crystal  space group  case  method  thermoelectric power (TEP) at 600 K with doping of 1e+18 per cubic centimetre [uV/K]  thermoelectric power (TEP) at 600 K with doping of 1e+19 per cubic centimetre [uV/K]  thermoelectric power (TEP) at 600 K with doping of 1e+20 per cubic centimetre [uV/K]  thermoelectric power (TEP) at 600 K with doping of 1e+21 per cubic centimetre [uV/K]
Sb2S3  C2/m  electrons  HSE06 + SOC  -512  -321  -160  -43